Crystal & Space group & Functional & Volume [Å³/atom] \\
\hline
Pd6CuSn2 & P42/mnm & r2SCAN & 16 \\